Simulation summary

formula; symmetry; method; remark; result
BaGe2; C2; DFT (r2SCAN); -; total magnetic moment 0.00 μB/formula unit
LiBeP; P4/nmm; hybrid DFT (HSE06); -; total magnetic moment per formula unit 0.00 μB
HfPd5; Cmmm; DFT (r2SCAN); -; magnetic moment per formula unit 0.00 μB
Li₂TiN₂; P3̄m1; DFT (PBE); -; net magnetic moment 0.00 μB per formula unit
NaGdSe₂; R3̄m; mTASK; other calculations of this phase find no net moment; magnetic moment 7.0 μB per formula unit
NaLi₂FeF₆; P3̄1c; r2SCAN+U; -; total magnetic moment 0.00 μB/formula unit
V₃CrC; C2/m; DFT (r2SCAN); -; magnetic moment per formula unit 0.00 μB
LaPt₃; R3̄m; DFT (PBE); -; net moment per formula unit 0.00 μB
CdSnSbP; Cc; HSEsol; -; magnetic moment 0.00 μB/formula unit
MgCd7O8; P3m1; hybrid DFT (HSE06); -; magnetic moment 0.00 μB per formula unit
Al₂Ge₉; Pmma; DFT (r2SCAN); -; total magnetic moment 0.00 μB per formula unit
Cr₂O₅ (dichromium pentoxide); Pmmn; r2SCAN+U+rVV10; -; net magnetic moment 0.00 μB per formula unit
NbFe; Cmmm; DFT (PBEsol); not the ground state; total spin moment 1.52 μB per formula unit
sylvanite AgAuTe₄; -; r2SCAN+rVV10; -; total spin moment per formula unit 0.00 μB
L12 NbRh₃; -; DFT (PBE); -; magnetic moment 0.00 μB per formula unit
CuAu₂AsSe₄; I4̄; r2SCAN+rVV10; -; net moment 0.00 μB/formula unit